{"compound": "TaN(10-11) (P-6m2)/CuSbS2(001) contact", "method": "r2SCAN+rVV10 with HSE06 band edges", "remark": "this method failed a lab check: a barrier's change between two metals on one substrate", "n-type Schottky barrier height [eV]": 0.96, "p-type Schottky barrier height [eV]": 0.68}